- In1 Na1 Te2 [I4̄2d]: HSE06 calculated E_g^dir 2.11 eV, calculated E_gap with SO coupling 1.91 eV
- NaBaVO4 [Cc]: r2SCAN+rVV10 V/N 16.2 Å3/atom
- LiAuCl2 [R-3m]: DD-r2SCANH with spin-orbit coupling calculated E_gap 5.01 eV
- Be4 N2 O1 [Fd3̄m]: r²SCAN V/N 6.9 Å3/atom
- YbBeO2 [I-42d]: r²SCAN crystal density 8.56 g/cc, decomposition energy ΔE_d (compound minus competing phases) 250 meV atom⁻¹, cohesive energy 5.70 eV per atom
- Al3 Co1 [P4/mmm]: GGA-PBEsol formation energy per atom -0.28 eV per atom [lab value: Al3 Co1 (phase not stated): formation enthalpy = -36.4 kcal/mol (298 K)]
- Br2 Li4 Se1 [R3m]: r2SCAN+D4 crystal density 2.95 g/cc, decomposition energy ΔE_d (compound minus competing phases) 46 meV atom⁻¹
- Cd1 F3 H5 Mg3 [Amm2]: SevenNet-0 (machine-learned potential) highest phonon frequency at q = 0 for the cell used in the calculation 1456 cm⁻¹, energy of mixing ΔE_mix (reference states: Mg₃CdF₈ and Mg₃CdH₈, both in space group Cmmm) 41.11 meV atom⁻¹
- Ge1 Nb1 Sb1 [P4/nmm]: GGA-PBEsol crystal density 8.51 g/cc, N(E_F) 0.26 per eV per atom
- KLi2As [Pmmn]: r2SCAN+rVV10 magnetic moment per atom 0.00 μB per atom
- BaAl2Te4 [C222], element: Ba: PET-OMAD, harmonic (on a structure that the potential relaxed and DFT didn't) lowest zone-center optical phonon frequency (MLIP, imaginary shown as negative) 47 cm⁻¹, MLIP highest zone-center phonon frequency without the non-analytical correction 368 cm⁻¹, lowest phonon frequency at cell-doubling wavevectors from a machine-learning potential (negative if imaginary) 25 cm⁻¹, imaginary soft-mode frequency from an ML potential (most negative value, 0 if none) 0 cm⁻¹, highest phonon frequency from a machine-learned interatomic potential 379 cm⁻¹, ⟨ω_ph⟩ (ML potential) 137 cm⁻¹
- K4 Li1 Nb3 O10 [Cm]: r²SCAN formation energy per atom -2.54 eV per atom
- K2CuMnF6 [P4/mbm]: r2SCAN+U V/N 14.0 Å3/atom
- C1 Mo1 W1 [R3m]: SevenNet-l3i5 (machine-learned potential) V/N 12.8 Å3/atom
- CsBaSb [P63/mmc]: r²SCAN m_h* along the lightest direction 0.13 mₑ, hole effective mass in the heaviest direction 0.36 mₑ, hole density-of-states effective mass 0.23 mₑ, energy separation to the next band at the valence band maximum 0.90 eV, minimum splitting between the top two valence bands near the VBM 0.78 eV, splitting between the spin-up and spin-down valence band maxima 0.00 eV
- Cu3 Sb4 Zr3 [I4̄3d]: r²SCAN V/N 19.8 Å3/atom
- indium arsenate (InAsO₄) [I4̄]: r2SCAN, averaged at 300 K mean hole effective mass m_h* 9.12 mₑ
- RbTaN2Br6 [I-4m2]: r2SCAN+rVV10 G 5 GPa, tensile modulus 13 GPa
- antifluorite potassium selenide, arsenic-for-selenium substitution: the study of a defect (r2SCAN+rVV10, against HSE06's band edges) mid-gap defect formation energy in the most favourable chemical-potential limit 0.77 eV
- MgIn [P4/mmm]: linear response in r2SCAN electron-phonon coupling parameter λ_el-ph 0.49
- lithium aluminum oxide (LiAlO₂) [R3̄m], element: Li: PET-MAD, harmonic (on a structure that the potential relaxed and DFT didn't) lowest zone-center optical phonon frequency (MLIP, imaginary shown as negative) 263 cm⁻¹, MLIP highest zone-center phonon frequency without the non-analytical correction 733 cm⁻¹, lowest phonon frequency at cell-doubling wavevectors from a machine-learning potential (negative if imaginary) 117 cm⁻¹, imaginary soft-mode frequency from an ML potential (most negative value, 0 if none) 0 cm⁻¹, highest phonon frequency from a machine-learned interatomic potential 871 cm⁻¹, ⟨ω_ph⟩ (ML potential) 459 cm⁻¹
- cadmium antimonide (CdSb) [P6₃mc]: PW91 near-Fermi-level density of states (DOS, window half-width ≈ 0.2 eV) 0.523 states/eV per atom, mean Fermi velocity ⟨v_F⟩ 7.018 10⁵ m/s
- fcc calcium [Fm3̄m]: revPBE near-Fermi-level density of states (DOS, window half-width ≈ 0.2 eV) 1.321 states/eV per atom, mean Fermi velocity ⟨v_F⟩ 4.072 10⁵ m/s
- platinum monobismuthide (PtBi) [Pm3̄m]: r²SCAN (remark: doubtful: it includes the strain energy of another functional's geometry) formation energy per atom 0.02 eV per atom